Crystal	Symmetry	Theory	Result
PdAg	P-6m2	optB88-vdW	unit cell volume 32.94 Å³; number of atoms in the cell 2
Pt₆Ni₅Si	Cmmm	r2SCAN+rVV10	unit cell volume 311.8 Å³; number of atoms in the cell 24; volume per atom 12.99 Å³